DFT results

formula, space group, theory, result
Cs2KGdAt6, Fm-3m, r2SCAN+rVV10, energy above the convex hull 59 meV/atom; volumetric mass density 5.36 g cm⁻³; energy of formation including the spin-orbit interaction -1.309 eV atom⁻¹
Hf3Fe2Pd, P4/mmm, DFT-r2SCAN, Fe local moment 1.51 Bohr magnetons; Pd local moment 0.06 Bohr magnetons
Y3Ir2AuIn3, P-62m, PBEsol + SOC, electrical resistivity at 300 K 53 μΩ-cm
PmPaSe4, C2/m, r2SCAN+rVV10, heat of formation -1.7 eV atom⁻¹